Calculated properties

## KCuAlF6 (Pnma)
r2SCAN and HSE06 results
high-frequency dielectric constant ε_∞: 2.05
lattice contribution to the permittivity ε_latt: 5.19
real part of the refractive index: 1.43
birefringence δ: 0.023
sub-bandgap reflectance: 0.032
electronic part of the polarisability (α_el): 7.04 Å³ per formula unit

## monoclinic Na2Pb3NpSe6 (#12)
r2SCAN+rVV10 results
electron effective mass for density of states calculations: 9.1 m_e
effective density of states for electrons at room temperature: 6.9e+20 cm^-3
gap to the next-higher conduction band in the same spin channel: 0.00 eV
m_h*: 0.92 m_e
density-of-states mass m_d* for holes: 1.0 m_e
effective density of states in the valence band at room temperature: 2.5e+19 cm^-3